Simulation summary

| Crystal | Space group | Theory | Result |
|---|---|---|---|
| RbLaC2O6 | C2/c | r2SCAN meta-GGA | hole mass (at 9° from the normal to the ab plane) 3.5 m_e; hole mass (along b) 9.5 m_e; hole mass (at 9° from a) 14 m_e |
| MnLi3O4 | Pmn21 | r²SCAN+U | hole mass (along c) 3.7 m_e; hole mass (along a) 7.9 m_e; hole mass (along b) 12 m_e |
| C10H14CoN8O2 | P-1 | r²SCAN+rVV10 | hole mass (at 18° from [110]) 14 m_e; hole mass (at 16° from a) 42 m_e |
| FrBe2F5 | C2 | r2SCAN meta-GGA | hole mass (along b) 5.0 m_e; hole mass (at 8° from [10−1]) 7.5 m_e; hole mass (at 6° from [101]) 16 m_e |
| MnLi2RbCl6 | P1 | r²SCAN+U+rVV10 | hole mass (at 19° from [1−1−1]) 1.4 m_e; hole mass (at 14° from [11−1]) 3.9 m_e; hole mass (at 16° from [1−11]) 6.5 m_e |
| NiLa2BaO5 | Immm | r²SCAN+U | hole mass (along a) 1.0 m_e; hole mass (along c) 2.1 m_e; hole mass (along b) 17 m_e |
| TaLiCl6 | P-31m | r²SCAN+rVV10 | hole mass (in the ab plane) 2.4 m_e; hole mass (along c) 4.2 m_e |
| IrSnGaS2 | Cm | r2SCAN meta-GGA | hole mass (along b) 0.35 m_e; hole mass (at 8° from c) 0.58 m_e; hole mass (at 8° from the normal to the bc plane) 2.2 m_e |
| GeSi | C2/m | r2SCAN meta-GGA | hole mass (along b) 0.15 m_e; hole mass (at 2° from [101]) 0.32 m_e; hole mass (at 21° from c) 0.40 m_e |
| HCl | Cmc21 | r²SCAN+rVV10 | hole mass (along a) 0.86 m_e; hole mass (along b) 4.2 m_e; hole mass (along c) 5.3 m_e |
| Ag(BF4)2 | C2/m | r²SCAN+rVV10 | hole mass (along b) 1.4 m_e; hole mass (at 13° from [101]) 8.0 m_e; hole mass (at 20° from [10−1]) 40 m_e |
| Ba3Rh(CN)3 | P63/m | r2SCAN meta-GGA | hole mass (in the ab plane) 3.1 m_e; hole mass (along c) 0.87 m_e |
| Zn4P6S18 | C2/m | r²SCAN+rVV10 | hole mass (along b) 0.69 m_e; hole mass (at 27° from the normal to the ab plane) 3.0 m_e; hole mass (at 27° from a) 7.7 m_e |
| CuGa5Te8 | P-42m | r²SCAN+rVV10 | hole mass (in the ab plane) 0.49 m_e; hole mass (along c) 1.4 m_e |
| Na2SrThO4 | P2/m | r2SCAN meta-GGA | hole mass (along [10−1]) 1.9 m_e; hole mass (at 3° from [101]) 5.4 m_e; hole mass (along b) 5.7 m_e |
| GdNaSe2 | R-3m | r²SCAN+rVV10 | hole mass (in the ab plane) 0.88 m_e; hole mass (along c) 1.5 m_e |